monoclinic B2S3 in Cm; derived from G0W0 from HSE06; Eg(G0W0) − Eg(HSE06): 1.15 eV